PBEsol + spin-orbit coupling predicts that hexagonal Zr₂SbP in P6₃/mmc has an electron-phonon coupling parameter λep of 0.13, a percentage of the electron-phonon coupling constant λ from the three lowest branches of 17 %, a superconducting Tc of 0.00 K, a Tc (anisotropic) of 0.00 K, a γ (with electron-phonon mass enhancement) of 2.7 mJ/(K² mol of formula units) and a spin-summed density of states at the Fermi energy of 0.26 per eV per atom.
rev-vdW-DF2 gives monoclinic In₂ZnHf in C2/m a DOS within ~0.4 eV of EF of 0.341 states/eV per atom.
r2SCAN+rVV10 gives Ca₂Sn(001)/CaMg₂N₂(0001) a separation work of 0.83 J/m^2, a shortest interatomic distance across the interface of 2.39 Å and an interface dipole of 0.90 eV.
r2SCAN + spin-orbit coupling predicts that holes in monoclinic ZrCu₂SeS₂ in C2/m (remark: The undoped crystal's own electrons and holes change the coefficient by 10 μV/K or more up to 10¹⁸ per cm³ at 600 K and up to 10¹⁹ at 900 K, and the second set's often at heavier doping and lower temperature too. Those values hang on the gap, and on giving electrons and holes the same relaxation time. r2SCAN usually makes a gap too narrow. HSE06 gives these bands a gap of 1.23 eV) has a peak thermoelectric power factor per relaxation time at 600 K of 22 ×10¹⁰ W/(m K² s) and a peak thermoelectric power factor per relaxation time at 900 K of 36 ×10¹⁰ W/(m K² s).